Calculated properties

Compound  Space group  Case  Theory  Remark  Result
tetragonal Mn2PdAu  I4/mmm  -  r²SCAN  -  net magnetic moment μ 0.0 μB per atom
rhombohedral Ag2Cu7  R-3  -  PET-OMat-S (machine-learned potential)  -  lowest zone-centre optic mode frequency (negative when imaginary) 74.52 1/cm
tetragonal LaGaAl3  I4mm  -  r²SCAN  -  distance between the nearest gallium and aluminum atoms 2.54 angstrom; distance between the nearest lanthanum and gallium atoms 3.30 angstrom
hexagonal CuSe  -  -  r2SCAN with spin–orbit coupling  The undoped crystal's own electrons and holes change the coefficient by 10 μV/K or more up to 10²¹ per cm³ at 300 K, up to 10²¹ at 600 K and up to 10²¹ at 900 K, and the second set's often at heavier doping and lower temperature too. Those values hang on the overlap, and on giving electrons and holes the same relaxation time. r2SCAN can close a real gap  undoped electrical conductivity over relaxation time along the a axis at 300 K 300 ×10¹⁸ per Ω m s; undoped electrical conductivity over relaxation time along the a axis at 600 K 300 ×10¹⁸ per Ω m s; undoped electrical conductivity over relaxation time along the a axis at 900 K 300 ×10¹⁸ per Ω m s; intrinsic electrical conductivity in the c direction divided by the relaxation time at 300 K 40 ×10¹⁸ per Ω m s; intrinsic electrical conductivity in the c direction divided by the relaxation time at 600 K 40 ×10¹⁸ per Ω m s; intrinsic electrical conductivity in the c direction divided by the relaxation time at 900 K 41 ×10¹⁸ per Ω m s
Pd2P  Cmc21  -  HSEsol  -  calculated E_gap 0.0 eV
monoclinic C10H8N4O2  P21/c  -  r2SCAN+rVV10  -  EFG V_zz (O) 15.8 ×10²¹ V/m²; O-site field-gradient asymmetry parameter 0.27; magnitude of C_Q(O) 9.78 MHz; highest ν_NQR(O) 2.89 MHz
tetragonal Ni2Pd2SnSi  P4mm  -  r²SCAN  -  G 43.8 GPa; tensile modulus 121 GPa; Poisson coefficient 0.38; density 9.26 g/cm3; inverse volume compressibility 163 GPa; elastic anisotropy index Aᵁ 2.2
orthorhombic YNi5Sn2  Immm  -  r²SCAN  -  real part of the relative permittivity at 633 nm -5.1; imaginary permittivity ε″ at 633 nm 12
orthorhombic CaSn2Se3  Immm  -  r2SCAN+rVV10  -  ΔE_f -1.0 eV per atom
orthorhombic FeCo4Cu3  Pmmm  -  PBEsol+DMFT  -  maximum long-time d-shell magnetic moment in the paramagnetic phase 2.178 μ_B; largest instantaneous d-shell magnetic moment 2.546 μ_B
delafossite CuGaO2  R-3m  Ni on Cu's site, in the growth that favours it most  r2SCAN with HSE06 band edges  -  energy of formation for net charge +1 with the electron chemical potential at the VBM 0.57 eV; energy of formation for net charge 0 with the electron chemical potential at the VBM 1.55 eV; energy of formation for net charge -1 with the electron chemical potential at the VBM 3.69 eV
rhombohedral Mg3TeO6  R-3  (01-12) facet  RPBE  -  H adsorption energy (RPBE) -0.37 eV
cubic Ba2NdNbO6  Fm-3m  -  r2SCAN shifted to the HSE06 gap  -  threshold energy for direct absorption of 10 per micrometer 5.41 eV; α at 589 nm (direct transitions only) 0.00 per μm; ideal solar cell efficiency for a 0.5 μm thick absorber with direct absorption only 0.0 %
tetragonal Sc3Au2Ga  P4/mmm  -  r²SCAN  -  ΔE_f -0.8 eV per atom
rhombohedral Ga4N2PAs  R3m  lattice fixed to that of Al4N2PAs  HISS  -  N(E) within ~0.2 eV of E_F 0.045 states/eV per atom
KNiIrF6  Imma  -  r2SCAN+U  -  average electron effective mass 3.40 m_0